crystal  symmetry  method  result
rhombohedral La5Y3Sb8  R-3m  HSE  unit cell volume (hexagonal axes) 1575 Å³; number of atoms in the cell 48; volume per atom 32.81 Å³
trigonal PbGeCO  P3m1  DFT-LDA  unit cell volume (4 atoms) 61.79 Å³
Li2S  P4/nmm  r²SCAN  unit cell volume (Z = 2) 87.90 Å³
hexagonal close-packed Ti  -  HSE  unit cell volume (2 atoms) 34.17 Å³
orthorhombic ScCrO2Cl2  Pmm2  r2SCAN+U+rVV10  unit cell volume 102.5 Å³; number of formula units Z 1
MnP-type NiSi  Pnma  r²SCAN  unit cell volume (Z = 4) 95.17 Å³; volume per atom 11.90 Å³
ZnScAsSe  R3m  GGA-PBEsol  unit cell volume (hexagonal axes, 12 atoms) 300.3 Å³
pyrite-type GeN2  -  HSE  unit cell volume 101.0 Å³; number of formula units Z 4